| Compound | Case | Functional | Remark | Standard deviation over sites of the transition level above valence band (+3/+2) [eV] | Standard deviation over sites of the transition level above valence band (+2/+1) [eV] | Standard deviation over sites of the transition level above valence band (+3/+1) [eV] |
|---|---|---|---|---|---|---|
| ZrSiO4 glass | B interstitial defect (B_i) | HSE06 | this method failed its lab check; a learned potential made the glass | 0.41 | 0.35 | 0.13 |